Computed values

[r2SCAN+rVV10 with HSE06 band edges] chalcopyrite silver aluminum telluride, substitutional antimony impurity at the tellurium site (Sb_Te), in the growth environment that most promotes this defect: ΔHf (EF = E_VBM + Eg/2) = 0.62 eV
[r2SCAN with HSE06 band edges] Cu2Ga2Se3S in C2, Cu on Ga's site, in the growth that favours it most (remark: further charges may be stable): ΔHf (EF = E_VBM + Eg/2) = 0.45 eV
[r2SCAN with HSE06 band edges] calcium titanium silicate in C2/c, No. 15, substitutional lithium impurity at the calcium site (Li_Ca), in the growth environment that most promotes this defect: ΔHf (EF = E_VBM + Eg/2) = 0.73 eV
[r2SCAN with HSE06 band edges] petedunnite (CaZnSi2O6), zinc-on-calcium antisite (Zn_Ca), in the growth environment that most promotes this defect: ΔHf (EF = E_VBM + Eg/2) = 0.44 eV
[r2SCAN with HSE06 band edges] Ag2Ga2Se3S in C2, No. 5, substitutional silicon impurity at the gallium site (Si_Ga), in the growth environment that most promotes this defect: ΔHf (EF = E_VBM + Eg/2) = 0.57 eV
[r2SCAN+rVV10 with HSE06 band edges] CdInPS in R3m, No. 160, substitutional yttrium impurity at the cadmium site (Y_Cd), in the growth environment that most promotes this defect: ΔHf (EF = E_VBM + Eg/2) = 1.05 eV
[r2SCAN with HSE06 band edges] AgBi3O2(PO4)2 in P1, No. 1, substitutional lead impurity at the bismuth site (Pb_Bi), 1a site (0.18, 0.59, 0.07), in equilibrium with the host's decomposition products (remark: further charges may be stable): ΔHf (EF = E_VBM + Eg/2) = 0.41 eV
[r2SCAN with HSE06 band edges] AgCd2AlO4 in I-42m, No. 121, substitutional fluorine impurity at the oxygen site (F_O), in equilibrium with the competing phases the host would decompose into: ΔHf (EF = E_VBM + Eg/2) = 0.02 eV
[r2SCAN+rVV10 with HSE06 band edges] AgInTeSe in Cc, Se vacancy, in the growth that favours it most: ΔHf (EF = E_VBM + Eg/2) = 1.70 eV
[r2SCAN with HSE06 band edges] monoclinic strontium zinc tungstate, substitutional nitrogen impurity at the oxygen site (N_O), Wyckoff position 4e (0.27, 0.72, 0.03), at the chemical potential limit most favorable to the defect (remark: The perfect crystal gains by a distortion that a defect or a carrier set off in another calculation, so it is probably unstable at 0 K, and these numbers are for the undistorted form): ΔHf (EF = E_VBM + Eg/2) = 2.05 eV
[r2SCAN with HSE06 band edges] gold(III) oxide in Fdd2, No. 43, substitutional iron impurity at the gold site (Fe_Au), in equilibrium with the competing phases the host would decompose into: ΔHf (EF = E_VBM + Eg/2) = 1.19 eV
[r2SCAN+rVV10 with HSE06 band edges] MgCd2ZnTe4 in I-4, No. 82, cadmium-on-zinc antisite (Cd_Zn), in the growth environment that most promotes this defect: ΔHf (EF = E_VBM + Eg/2) = 0.01 eV
[r2SCAN with HSE06 band edges] Sr2Zr7O16 in R-3, No. 148, strontium self-interstitial (Sr_i), in the growth environment that most promotes this defect: ΔHf (EF = E_VBM + Eg/2) = 3.41 eV
[r2SCAN+rVV10 with HSE06 band edges] wurtzite indium phosphide, substitutional tin impurity at the indium site (Sn_In), in the growth environment that most promotes this defect: ΔHf (EF = E_VBM + Eg/2) = 0.04 eV
[r2SCAN+rVV10 with HSE06 band edges] Ta6O13(TeO3)2 in P63/m, interstitial Te, in the growth that favours it most (remark: further charges may be stable): ΔHf (EF = E_VBM + Eg/2) = 1.71 eV
[r2SCAN with HSE06 band edges] BaSr2F6 in I4/mmm, No. 139, fluorine self-interstitial (F_i), in the growth environment that most promotes this defect: ΔHf (EF = E_VBM + Eg/2) = -1.44 eV
[r2SCAN with HSE06 band edges] ilmenite-type ZnSnO3 in R-3, interstitial O, in the growth that favours it most: ΔHf (EF = E_VBM + Eg/2) = 3.36 eV
[r2SCAN+rVV10 with HSE06 band edges] Ge4Se9 in Pca2_1, No. 29, vacant selenium site (Va_Se), Wyck. 4a, frac. coords. 0.15 0.3 0.09, most defect-favoring growth limit (remark: further charges may be stable): ΔHf (EF = E_VBM + Eg/2) = 1.20 eV
[r2SCAN with HSE06 band edges] yttrium oxytelluride in I4/mmm, No. 139, substitutional zirconium impurity at the yttrium site (Zr_Y), in the growth environment that most promotes this defect (remark: further charges may be stable): ΔHf (EF = E_VBM + Eg/2) = -0.29 eV
[r2SCAN with HSE06 band edges] wurtz-stannite copper zinc silicon sulfide, substitutional magnesium impurity at the copper site (Mg_Cu), in the growth environment that most promotes this defect: ΔHf (EF = E_VBM + Eg/2) = 1.19 eV
[r2SCAN with HSE06 band edges] zinc sulfide in P3m1, No. 156, sulfur self-interstitial (S_i), in the growth environment that most promotes this defect: ΔHf (EF = E_VBM + Eg/2) = 2.25 eV
[r2SCAN with HSE06 band edges] V2Te2O9 in P21/c, O vacancy, site 4e at 0.19 0.64 0.95, in the growth that favours it most (remark: further charges may be stable): ΔHf (EF = E_VBM + Eg/2) = -0.27 eV
[r2SCAN with HSE06 band edges] Ag3Sn2Ge3P6 in I-43m, No. 217, vacant phosphorus site (Va_P), in the growth environment that most promotes this defect: ΔHf (EF = E_VBM + Eg/2) = 1.26 eV
[r2SCAN with HSE06 band edges] Ti2Pt2SnSi in Pm, No. 6, vacant silicon site (Va_Si), Wyck. 1a, frac. coords. 0.25 0 0.24, most defect-favoring growth limit (remark: further charges may be stable): ΔHf (EF = E_VBM + Eg/2) = 3.04 eV
[r2SCAN+rVV10 with HSE06 band edges] Mg2TeSe in Cm, No. 8, substitutional lithium impurity at the magnesium site (Li_Mg), Wyck. 2a, frac. coords. 0.75 0 0.21, most defect-favoring growth limit (remark: further charges may be stable): ΔHf (EF = E_VBM + Eg/2) = 0.34 eV
[r2SCAN+rVV10 with HSE06 band edges] GaAlSb2 in P-4m2, No. 115, substitutional magnesium impurity at the aluminum site (Mg_Al), in the growth environment that most promotes this defect: ΔHf (EF = E_VBM + Eg/2) = 0.38 eV
[r2SCAN+rVV10 with HSE06 band edges] MgHg2Se3 in Imm2, No. 44, mercury-on-selenium antisite (Hg_Se), 4d (0, 0.16, 0.25), growth limit minimizing the defect's ΔHf: ΔHf (EF = E_VBM + Eg/2) = 0.68 eV
[r2SCAN with HSE06 band edges] Cu2MgSnS4 in I-42m, interstitial H, in the growth that favours it most: ΔHf (EF = E_VBM + Eg/2) = 1.51 eV
[r2SCAN with HSE06 band edges] Cu2MgSiS4 in I-42m, No. 121, magnesium-on-silicon antisite (Mg_Si), in the growth environment that most promotes this defect (remark: further charges may be stable): ΔHf (EF = E_VBM + Eg/2) = 1.24 eV
[r2SCAN with HSE06 band edges] Y3CuO6 in P-1, No. 2, substitutional magnesium impurity at the yttrium site (Mg_Y), chemical potentials from equilibrium with the compound's decomposition products, position 2i, (x, y, z) = (0.39, 0.47, 0.73) (remark: further charges may be stable): ΔHf (EF = E_VBM + Eg/2) = 1.40 eV
[r2SCAN with HSE06 band edges] Ag2Al2SeS3 in C2, No. 5, vacant silver site (Va_Ag), in the growth environment that most promotes this defect (remark: further charges may be stable): ΔHf (EF = E_VBM + Eg/2) = 0.06 eV
[r2SCAN+rVV10 with HSE06 band edges] BaGaAlTe4 in P4/nbm, No. 125, substitutional silicon impurity at the aluminum site (Si_Al), in the growth environment that most promotes this defect: ΔHf (EF = E_VBM + Eg/2) = 0.17 eV